[r²SCAN+rVV10] orthorhombic LiIn2AlCl6 in Imm2: volume of the conventional unit cell = 545.0 Å³, number of formula units Z = 2, volume per atom = 27.25 Å³
[MACE-MPA-0 (machine-learned potential)] Hf9W4S in P63/mmc: unit-cell volume = 556.5 Å³, number of formula units Z = 2, volume per atom = 19.88 Å³
[PBE] tetragonal Pb2TaSnO6 in P4/mmm: unit cell volume (10 atoms) = 142.5 Å³
[PET-MAD-S 1.6 (machine-learned potential)] hexagonal AuCuAl2O4 in P-6m2: cell volume V (Z = 1) = 84.54 Å³
[PBEsol] Cu2CdSnO4 in P312: unit cell volume (24 atoms) = 331.8 Å³
[r²SCAN+D4] cubic perovskite strontium metasilicate: unit cell volume (Z = 1) = 48.62 Å³, volume per atom = 9.725 Å³
[LDA] orthorhombic titanium orthosilicate (TiSiO4) in Cmmm: cell volume = 106.6 Å³, number of formula units Z = 2
[CHGNet 0.3.0 (machine-learned potential)] BaCd2P2 in P-3m1: unit cell volume = 131.9 Å³, number of atoms in the cell = 5
[TM] cubic HfNiZn2 in F-43m: unit-cell volume (16 atoms) = 226.2 Å³
[SevenNet-0 (machine-learned potential)] rhombohedral PbAl2TiO6 in R32: volume of the unit cell (hexagonal axes, Z = 3) = 317.7 Å³
[PET-OMat-S+D3(BJ) (machine-learned potential)] monoclinic dialuminum trisulfide (Al2S3) in Cc: cell volume = 418.6 Å³, number of formula units Z = 4, volume per atom = 20.93 Å³
[PET-OMat-S (machine-learned potential)] orthorhombic Ga5PAs3Sb in Imm2: conventional cell volume = 487.7 Å³, number of formula units Z = 2
[r²SCAN+rVV10] wurtzite MgTe in P63mc: unit cell volume (4 atoms) = 133.7 Å³
[r2SCAN] terbium iron garnet (TbIG): unit cell volume (160 atoms) = 1896 Å³, volume per atom = 11.85 Å³
[r2SCAN] orthorhombic ScAgSn in Pnma: unit cell volume (12 atoms) = 256.9 Å³, volume per atom = 21.41 Å³
[PBE] monoclinic LaYNiZn3 in Cm: cell volume V = 243.8 Å³, number of atoms in the cell = 12